[r²SCAN] PaO2F (P3m1): electron mass (in the ab plane) = 18 m_e, electron mass (along c) = 30 m_e
[GGA-PBEsol] Hf2Zr2NbN5 (R-3m) (remark: doubtful): density of states within about 0.2 eV of the Fermi level = 0.363 states/eV per atom
[r²SCAN] YSc2Pt9 (P4/mmm): interband ε2 (3 eV) = 24, interband ε2 (5 eV) = 10
[r²SCAN] BaSnTeO6 (P312): nearest neighbours (Te–O) = 1.94 Å, nearest neighbours (Sn–O) = 2.07 Å, nearest neighbours (Ba–O) = 2.71 Å
[r2SCAN + SOC] AgIn2AsTe2 (I-4m2) (remark: The undoped crystal's own electrons and holes change the coefficient by 10 μV/K or more up to 10¹⁹ per cm³ at 300 K, up to 10¹⁹ at 600 K and up to 10²⁰ at 900 K, and the second set's often at heavier doping and lower temperature too. Those values, of which some even have their sign reversed, hang on the gap, and on giving electrons and holes the same relaxation time. r2SCAN usually makes a gap too narrow. HSE06 gives these bands a gap of 0.34 eV): undoped Seebeck coefficient with scattering by density of states (600 K) = -46 μV/K, undoped Seebeck coefficient with scattering by density of states (900 K) = -37 μV/K
[r²SCAN] Ti2FeRh9 (P4/mmm): site moments (Ti) = -0.09 μB, site moments (Fe) = 3.32 μB
[r2SCAN+U shifted to the HSE06 gap] W2(PO4)3 (R-3): computed onset above band gap = 0.00 eV, onset of direct absorption at 10 per μm = 1.49 eV, direct absorption at 589 nm = 3.5 per μm, efficiency of an ideal solar cell 0.5 μm thick by direct absorption = 22.2 %
[r²SCAN] Nb3Cr8Si8 (Pnma): magnetic moment = 0.0 μB/atom
[r2SCAN + SOC] Kochi's catalyst (C2/m): orbital moments (spins along [0.55 0 1], Cu) = 0.022 μB, orbital moments (spins along b, Cu) = 0.027 μB
[r2SCAN+rVV10] Cs2HfSeS2 (Cmcm): electron density of states mass = 1.6 m_e, effective density of conduction states at 300 K = 4.9e+19 per cm³, distance to the next conduction band = 0.87 eV, hole mass = 0.94 m_e, hole density of states mass = 1.7 m_e, effective density of valence states at 300 K = 5.5e+19 per cm³
[r²SCAN] TaRhCoPt (Pmmm), +1% uniaxial strain along [001], other dimensions held: magnetic moment = 0.2 μB/atom
[HSE06 + SOC] MgHgSn2P4 (I-4): undoped Seebeck coefficient (900 K) = -452 μV/K
[r²SCAN] Sc2Si3 (Immm): volume = 17 Å³/atom
[r²SCAN] La2MgZn (P4/mmm): daylight through a 10 nm film = 25 %, width of hyperbolic range = 0.00 eV, mean interband ε2 from 800 to 2500 nm = 37
[r2SCAN+rVV10] Ga2SbP (P-4m2), at 300 K: cubic forces at classical thermal displacements percent of harmonic = 17, four phonon percent of heat carrying phonons scattering = 13, tunnelling percent of conductivity = 0.00
[LDA] Cs4SSe (R-3m), sulfur-site nitrogen, 1 in 4 (remark: doubtful: it includes the strain energy of another functional's geometry): substitution energy = 5.3 eV
[r²SCAN] Ba2CaO2Cl2 (I4/mmm): quadrupole coupling size (Ca) = 9.81 MHz, highest NQR line (Ca) = 2.10 MHz, field gradient Vzz (O) = -4.10 ×10²¹ V/m², field gradient's asymmetry (O) = 0.24, quadrupole coupling size (O) = 2.54 MHz, highest NQR line (O) = 0.753 MHz
[r²SCAN] ScZr2Cu3 (P4/mmm): bulk modulus = 113 GPa
[r²SCAN] Pd3Te2 (Cmcm), (110) surface, 11.1 Å film (remark: doubtful): density of states within about 0.2 eV of the Fermi level = 0.480 states/eV per atom
[r2SCAN+U] CaMg2VF8 (Cmmm), at 600 K: lattice thermal conductivity = 4.6 W/(m K), isotopically pure lattice thermal conductivity = 4.6 W/(m K), lattice thermal conductivity in 100 nm grains = 4.1 W/(m K), lattice thermal diffusivity = 1.4 mm²/s, isochoric heat capacity = 3.17 MJ/(m³ K), heat capacity weighted anharmonic linewidth percent of frequency = 5.3
[r2SCAN+rVV10 with dielectric-dependent hybrid r2SCAN band edges] P-4m2 InGaAs2(112) [zincblende (110)] on Fd-3m Ge(110), fit 3 (remark: not checked against measurements): valence offset (film less substrate) = -0.47 eV, conduction offset (film less substrate) = -0.49 eV
[r2SCAN+rVV10 shifted to the HSE06 gap] C14H9Cu2N5S2 (P21): refractive index at 589 nm (along b) = 1.96, refractive index at 589 nm (along c) = 2.04, refractive index at 589 nm (perpendicular to the bc plane) = 2.42
[r²SCAN] Ca2NI (P63/mmc): quadrupole coupling size (N) = 0.401 MHz, highest NQR line (N) = 0.301 MHz, field gradient Vzz (I) = 23.3 ×10²¹ V/m², field gradient's asymmetry (I) = 0.00, quadrupole coupling size (I) = 387 MHz, highest NQR line (I) = 116 MHz
[r2SCAN+rVV10] CsBrF (I4/mmm): energy above hull = 0.0 meV/atom, cohesive energy = 3.05 eV/atom, density = 4.31 g/cm³
[r2SCANh] Ca2Sn3O8 (C2/m): electronic permittivity = 3.31, lowest optical vibration at Γ = 123 cm⁻¹, highest vibration at Γ, with the longitudinal shift = 676 cm⁻¹
[r2SCAN+rVV10] a-Zr0.43Si0.29Y0.28O1.86 (remark: a learned potential made the glass; this method failed its lab check; its conductivities tend to be low): Allen-Feldman thermal conductivity at 300 K = 0.851 W/(m K), thermal diffusivity at 300 K = 0.375 mm²/s
[r2SCAN+rVV10] CoTeSe2 (P2_1/m), at 300 K: median speed (heat carriers along the worst direction) = 0.98 km/s, median lifetime (heat carriers along the worst direction) = 15 ps
[r2SCAN+rVV10] Rb2BaCaCl6 (P2_1/c): distance to the next valence band = 0.00 eV
[r²SCAN] Ti4Sb2AsP (P-3m1): mean interband ε2 from 800 to 2500 nm = 34
[r²SCAN] Mg2PdAu5 (Pbam): interband ε2 (3 eV) = 10, interband ε2 (5 eV) = 4.7
[r²SCAN] ZrBeHg (Cmcm): colour CIELAB (L*) = 85, colour CIELAB (a*) = -3, colour CIELAB (b*) = -3, colour CIELAB (C*) = 4
[r²SCAN] Sc2Rh5ZnB2 (P4/mbm): colour CIELAB (L*) = 76, colour CIELAB (a*) = -2, colour CIELAB (b*) = 4, colour CIELAB (C*) = 4